Calculated properties

Q: What does r2SCAN give for ordered Sc₂In₀.₅Al₀.₅ [P6̄m2] (remark: without LO-TO splitting)?
A: The ω_max(Γ) is 286 cm-1.

Task: estimate the r2SCAN result for FePd₆Bi [P4/mmm].
Answer: average partial charge on iron by Bader partitioning 0.87 e, average partial charge on palladium by Bader partitioning -0.26 e and average partial charge on bismuth by Bader partitioning 0.67 e